{"compound": "BaCa2(CO3)2F2", "space_group": "Cmcm", "system": "O on F's site", "method": "r2SCAN with HSE06 band edges", "emission bandwidth at room temperature for electron capture by a center of charge 0 [eV]": 0.76}
{"compound": "4H-carborundum", "system": "substitutional In on the C site (In_{C}), Wyckoff position 2b at (1/3, 2/3, 0.44)", "method": "r2SCAN with HSE06 band edges", "remark": "further charges may be stable", "luminescence band width at room temperature for capture of a hole by the defect with charge -1 [eV]": 0.39}
{"compound": "Li2MgBr4", "space_group": "Cmmm", "system": "Al on Mg's site", "method": "r2SCAN with HSE06 band edges", "remark": "further charges may be stable", "luminescence band width at room temperature for capture of a hole by the defect with charge -1 [eV]": 0.66}
{"compound": "chalcopyrite copper gallium selenide", "system": "native Se interstitial (Seᵢ)", "method": "DD-RSH-CAM", "emission bandwidth at room temperature for electron capture by a center of charge +1 [eV]": 0.29}
{"compound": "stibiocolumbite (NbSbO₄)", "system": "substitutional W on the Nb site (W_{Nb})", "method": "r2SCAN with HSE06 band edges", "remark": "further charges may be stable", "luminescence band width at room temperature for capture of a hole by the defect with charge 0 [eV]": 0.54}
{"compound": "ekanite (Ca₂ThSi₈O₂₀)", "system": "substitutional Al on the Si site (Al_{Si})", "method": "r2SCAN with HSE06 band edges", "emission bandwidth at room temperature for electron capture by a center of charge 0 [eV]": 0.78}
{"compound": "cubic trimagnesium diphosphide", "system": "substitutional Cu on the Mg site (Cu_{Mg})", "method": "r2SCAN with HSE06 band edges", "emission bandwidth at room temperature for electron capture by a center of charge 0 [eV]": 0.29}
{"compound": "YAgSe2", "space_group": "P212121", "system": "F on Se's site, site 4a at 0.23 0.99 0.53", "method": "r2SCAN with HSE06 band edges", "emission bandwidth at room temperature for electron capture by a center of charge 0 [eV]": 0.35}
{"compound": "TiSn3O8", "space_group": "Immm", "system": "Dy on Sn's site, site 2b at 0 0.5 0.5", "method": "DFT-HSE06", "remark": "further charges may be stable", "emission bandwidth at room temperature for electron capture by a center of charge 0 [eV]": 0.72}
{"compound": "molybdenite (molybdenum(IV) sulfide)", "space_group": "P6₃/mmc, #194", "system": "substitutional Ru on the Mo site (Ru_{Mo})", "method": "r2SCAN+rVV10 with HSE06 band edges", "emission bandwidth at room temperature for electron capture by a center of charge +1 [eV]": 0.21}
{"compound": "ilmenite-type ZnGeO3", "space_group": "R-3", "system": "Li on Zn's site", "method": "r2SCAN with HSE06 band edges", "emission bandwidth at room temperature for electron capture by a center of charge 0 [eV]": 0.69}
{"compound": "BaHfSi₃O₉", "space_group": "P-6c2, #188", "system": "Si-on-Hf antisite defect (Si_{Hf})", "method": "r2SCAN with HSE06 band edges", "emission bandwidth at room temperature for electron capture by a center of charge +1 [eV]": 0.84}
{"compound": "NdMoO4Br", "space_group": "P-1", "system": "Mn on Mo's site, site 2i at 0.23 0.82 0.13", "method": "r2SCAN with HSE06 band edges", "emission bandwidth at room temperature for electron capture by a center of charge 0 [eV]": 0.65}
{"compound": "ZnZrNb2O8", "space_group": "P2", "system": "O vacancy, site 2e at 0.28 0.8 0.81", "method": "r2SCAN with HSE06 band edges", "remark": "further charges may be stable", "luminescence band width at room temperature for capture of a hole by the defect with charge +1 [eV]": 0.66}
{"compound": "Na₂PdO₂", "space_group": "Immm, #71", "system": "substitutional Cl on the O site (Cl_{O})", "method": "r2SCAN with HSE06 band edges", "remark": "further charges may be stable", "luminescence band width at room temperature for capture of a hole by the defect with charge 0 [eV]": 0.44}
{"compound": "Ba2Mg(BO3)2", "space_group": "R-3m", "system": "Ba vacancy", "method": "r2SCAN with HSE06 band edges", "remark": "further charges may be stable", "emission bandwidth at room temperature for electron capture by a center of charge -1 [eV]": 0.74}